First-principles data

1. PtLa2Sr in #160: r2SCAN square root of the mean-square Fermi velocity 2.40 ×10⁵ m/s, λ × ρ_0 36.2 ×10⁻¹⁶ Ω m², lowest free-carrier plasma energy 1.61 eV, ω_p,max 2.05 eV, ρλ along the most favorable axis 31.5 ×10⁻¹⁶ Ω m², worst-axis ρ_0λ 51.5 ×10⁻¹⁶ Ω m²
2. Ta2La2O7F2 in #12, evaluated at temperature T = 300 K: r2SCAN heat-carrier mean free path (median) 24 nm, κ-weighted median phonon speed 2.6 km/s, median relaxation time τ of the heat carriers 7.2 ps